Computed values

HSE06 gives platinum zirconium vanadium telluride (PtZrVTe6) (space group Cm, No. 8) (remark: another spin order may be lower) a net magnetic moment of 1.54 μB per formula unit.

PBEsol gives ScCrMn intermetallic (space group Amm2, No. 38) a net magnetic moment of 0.00 μB per formula unit.